Simulation summary

1. GaMoSbO6 in P42nm: r2SCAN meta-GGA total magnetic moment 0.00 μB per formula unit
2. NbIrGe in Pnma: DFT (PBEsol) total magnetic moment 0.00 μB per formula unit